DFT results

compound  symmetry  method  cell volume V (6 atoms) [Å³]  volume per atom [Å³]
GeS<sub>2</sub>  P4<sub>2</sub>/nmc, no. 137  LDA+SOC  124.5  20.76